Computed values

Q: What does r2SCAN give for WCo₂Rh (Cmcm)?
A: The energy above hull (E_hull) is 64 meV atom⁻¹, the cohesion energy is 5.75 eV atom⁻¹, the total DOS at the Fermi energy is 0.51 per eV per atom, the bare linear specific-heat coefficient γb is 4.80 mJ/(mol K²), the density is 13.45 g/cm3 and the formation energy with SOC is -0.029 eV atom⁻¹.

Task: estimate the PBEsol+DMFT result for Ru₄FeAl₅ (P4/mmm).
Answer: Sommerfeld parameter γ 33.35 mJ/(mol K²)

Q: What does r2SCAN give for HfZrRh2Sb2 (R3m)?
A: The vibrational entropy S_vib at T = 50 K is 16.2 J/(mol K), the vibrational entropy S_vib at T = 100 K is 64.2 J/(mol K), the vibrational entropy S_vib at T = 200 K is 145.8 J/(mol K), the vibrational entropy S_vib at T = 298 K is 201.0 J/(mol K), the vibrational entropy S_vib at T = 600 K is 303.0 J/(mol K) and the vibrational entropy S_vib at T = 1000 K is 378.6 J/(mol K).

Q: What does r2SCAN+rVV10 give for PtSe₄ (P2₁/c)?
A: The vibrational entropy S_vib at T = 50 K is 23.0 J/(mol K), the vibrational entropy S_vib at T = 100 K is 66.5 J/(mol K), the vibrational entropy S_vib at T = 200 K is 136.0 J/(mol K), the vibrational entropy S_vib at T = 298 K is 182.0 J/(mol K), the vibrational entropy S_vib at T = 600 K is 266.5 J/(mol K) and the vibrational entropy S_vib at T = 1000 K is 330.0 J/(mol K).